Calculated properties

| Crystal | Symmetry | Theory | Result |
|---|---|---|---|
| PbBi4Te7 | P-3m1 | r2SCAN+rVV10 | rms vibrational amplitude of lead along a single axis at T = 298 K 0.120 angstrom; rms vibrational amplitude of bismuth along a single axis at T = 298 K 0.118 angstrom; rms vibrational amplitude of tellurium along a single axis at T = 298 K 0.106 angstrom |
| Ba2Fe2OSe2F2 | I4/mmm | DFT-r2SCAN | rms vibrational amplitude of barium along a single axis at T = 298 K 0.092 angstrom; rms vibrational amplitude of iron along a single axis at T = 298 K 0.104 angstrom; rms vibrational amplitude of oxygen along a single axis at T = 298 K 0.103 angstrom; rms vibrational amplitude of selenium along a single axis at T = 298 K 0.090 angstrom; rms vibrational amplitude of fluorine along a single axis at T = 298 K 0.107 angstrom |